r2SCAN run on RuTiAs (P6̄2m) finished: unit cell volume (9 atoms) = 134.5 Å³, volume per atom = 14.95 Å³
r²SCAN+rVV10 run on Zr₂CSe MAX phase finished: unit cell volume (8 atoms) = 131.0 Å³
r2SCAN run on Mo₅VNb₂ (I4/mmm) finished: unit cell volume = 253.3 Å³, number of formula units Z = 2
PET-OMat-S (machine-learned potential) run on ilmenite cadmium titanate finished: unit cell volume (hexagonal axes) = 368.5 Å³, number of formula units Z = 6
PBEsol run on FrZnI3 (Cmc21) finished: unit cell volume (Z = 4) = 850.9 Å³
LDA run on ZrNbF6 (Fm-3m) finished: unit cell volume (32 atoms) = 539.0 Å³
r²SCAN+rVV10 run on Y₅TlSe₈ (I4̄) finished: unit cell volume (28 atoms) = 678.7 Å³
r2SCAN run on Ni₂Zr₂Si₃ (C2/m) finished: unit cell volume = 427.0 Å³, number of formula units Z = 4, volume per atom = 15.25 Å³
r2SCAN run on CuNiH (P4/mmm) finished: unit cell volume = 24.06 Å³, number of atoms in the cell = 3, volume per atom = 8.020 Å³
MACE-MPA-0 (machine-learned potential) run on WTiGe₂Si₂ (C2) finished: unit cell volume (Z = 2) = 175.1 Å³, volume per atom = 14.59 Å³
PBEsol run on Ti4Mn3Rh (P4/mmm) finished: unit cell volume (Z = 1) = 104.6 Å³
SevenNet-0 (machine-learned potential) run on Fe2B (I4/mcm) finished: unit cell volume = 108.3 Å³, number of formula units Z = 4, volume per atom = 9.022 Å³
r²SCAN+U run on CoAgF₅ (P1̄) finished: unit cell volume = 95.34 Å³, number of atoms in the cell = 7
PBE run on Cd₂SrAs₂ (P3̄m1) finished: unit cell volume = 133.9 Å³, number of atoms in the cell = 5
PBE run on MoNb (R3̄m) finished: unit cell volume (hexagonal axes, Z = 3) = 103.9 Å³
r²SCANh run on BP (P42/mnm) finished: unit cell volume = 98.04 Å³, number of formula units Z = 4, volume per atom = 12.25 Å³
r2SCAN run on PaO₂F (Fm3̄m) finished: unit cell volume (Z = 4) = 164.3 Å³, volume per atom = 10.27 Å³
r2SCAN run on Bi₁₀NbTiLa₆ (P3̄1m) finished: unit cell volume = 540.7 Å³, number of atoms in the cell = 18, volume per atom = 30.04 Å³
SevenNet-0 (machine-learned potential) run on VTi₃Hf₂N₆ (Cm) finished: unit cell volume = 246.6 Å³, number of formula units Z = 2
GFN1-xTB (tight binding) run on GaAlB₁₀N₁₀As₂ (P1) finished: unit cell volume (24 atoms) = 297.6 Å³
PET-OMat-S (machine-learned potential) run on W₃GeSi₅ (Cm) finished: unit cell volume (18 atoms) = 251.1 Å³
HSEsol run on Zn₂Mg₂TeSe₃ (C2) finished: unit cell volume = 408.6 Å³, number of atoms in the cell = 16
r2SCAN run on Sc₂PbTe₃Se (R3m) finished: unit cell volume (hexagonal axes, 21 atoms) = 648.3 Å³, volume per atom = 30.87 Å³
r²SCAN+rVV10 run on Cs₂TeI₂Cl₄ (C2/m) finished: unit cell volume = 644.2 Å³, number of formula units Z = 2, volume per atom = 35.79 Å³